Computed values

SbAsTe3 (space group C2/m), electrons as charge carriers | r²SCAN+SOC (remark: The undoped crystal's own electrons and holes change the coefficient by 10 μV/K or more up to 10¹⁸ per cm³ at 300 K, up to 10¹⁹ at 600 K and up to 10²⁰ at 900 K, and the second set's often at heavier doping and lower temperature too. Those values hang on the gap, and on giving electrons and holes the same relaxation time. r2SCAN usually makes a gap too narrow. HSE06 gives these bands a gap of 0.35 eV) | (S²σ/τ)_max at room temperature: 9.5 ×10¹⁰ W/(m K² s) | (S²σ/τ)_max at T = 600 K: 29 ×10¹⁰ W/(m K² s) | (S²σ/τ)_max at T = 900 K: 48 ×10¹⁰ W/(m K² s)
Sr3B2S6 (space group C2/c), electrons | HSE06+SOC | (S²σ/τ)_max at room temperature: 12 ×10¹⁰ W/(m K² s) | (S²σ/τ)_max at T = 600 K: 20 ×10¹⁰ W/(m K² s) | (S²σ/τ)_max at T = 900 K: 25 ×10¹⁰ W/(m K² s)
pyrochlore lanthanum zirconate, electrons as charge carriers | HSE06+SOC | (S²σ/τ)_max at room temperature: 3.4 ×10¹⁰ W/(m K² s) | (S²σ/τ)_max at T = 600 K: 7.9 ×10¹⁰ W/(m K² s) | (S²σ/τ)_max at T = 900 K: 11 ×10¹⁰ W/(m K² s)
ordered MgTe0.5S0.5 (space group R3m), mobile holes (h⁺) | HSE06+SOC | (S²σ/τ)_max at room temperature: 7.0 ×10¹⁰ W/(m K² s) | (S²σ/τ)_max at T = 600 K: 13 ×10¹⁰ W/(m K² s) | (S²σ/τ)_max at T = 900 K: 18 ×10¹⁰ W/(m K² s)
Ag2HgSiS4 (space group I-42m), mobile holes (h⁺) | HSE06+SOC | (S²σ/τ)_max at room temperature: 9.7 ×10¹⁰ W/(m K² s) | (S²σ/τ)_max at T = 600 K: 26 ×10¹⁰ W/(m K² s) | (S²σ/τ)_max at T = 900 K: 41 ×10¹⁰ W/(m K² s)
InP4N7 (space group Pmn21), electrons as charge carriers | r²SCAN+SOC | (S²σ/τ)_max at room temperature: 22 ×10¹⁰ W/(m K² s) | (S²σ/τ)_max at T = 600 K: 42 ×10¹⁰ W/(m K² s) | (S²σ/τ)_max at T = 900 K: 52 ×10¹⁰ W/(m K² s)
BiZnF5 (space group C2/c), electrons as charge carriers | r²SCAN+SOC | (S²σ/τ)_max at room temperature: 8.2 ×10¹⁰ W/(m K² s) | (S²σ/τ)_max at T = 600 K: 17 ×10¹⁰ W/(m K² s) | (S²σ/τ)_max at T = 900 K: 20 ×10¹⁰ W/(m K² s)
LiSrSbS3 (space group P21/c), mobile holes (h⁺) | r²SCAN+SOC | (S²σ/τ)_max at room temperature: 6.1 ×10¹⁰ W/(m K² s) | (S²σ/τ)_max at T = 600 K: 14 ×10¹⁰ W/(m K² s) | (S²σ/τ)_max at T = 900 K: 18 ×10¹⁰ W/(m K² s)